crystal, space group, method, D(EF) with spin-orbit interaction [per eV per atom]
Sc4SnSbN, Cmcm, r2SCAN, 0.46